La3YAl8 [P3m1]; r2SCAN; reflectance at 450 nm 63 %; reflectance at 550 nm 61 %; reflectance at 633 nm 62 %; reflectance at 650 nm 61 %
Sc<sub>2</sub>TaPt<sub>9</sub> [P4/mmm, no. 123]; r2SCAN; reflectance at 450 nm 61 %; reflectance at 550 nm 60 %; reflectance at 633 nm 55 %; reflectance at 650 nm 55 %
ThCr2Si2-type CeIr<sub>2</sub>Si<sub>2</sub>; r2SCAN; reflectance at 450 nm 46 %; reflectance at 550 nm 51 %; reflectance at 633 nm 51 %; reflectance at 650 nm 51 %
Sc<sub>2</sub>Pt<sub>2</sub>Ga [Immm, no. 71]; r2SCAN; reflectance at 450 nm 39 %; reflectance at 550 nm 40 %; reflectance at 633 nm 49 %; reflectance at 650 nm 50 %
PdAgZn<sub>3</sub> [P2<sub>1</sub>/m, no. 11]; r2SCAN; reflectance at 450 nm 54 %; reflectance at 550 nm 77 %; reflectance at 633 nm 78 %; reflectance at 650 nm 78 %
TiNb<sub>2</sub>P [Cmcm, no. 63]; r2SCAN; reflectance at 450 nm 52 %; reflectance at 550 nm 56 %; reflectance at 633 nm 54 %; reflectance at 650 nm 54 %
MgPd<sub>2</sub>Zn<sub>2</sub> [P4/mbm, no. 127]; r2SCAN; reflectance at 450 nm 55 %; reflectance at 550 nm 57 %; reflectance at 633 nm 60 %; reflectance at 650 nm 59 %
CaY<sub>2</sub>ScSe<sub>4</sub> [P2/m, no. 10]; r2SCAN; reflectance at 450 nm 7 %; reflectance at 550 nm 22 %; reflectance at 633 nm 58 %; reflectance at 650 nm 62 %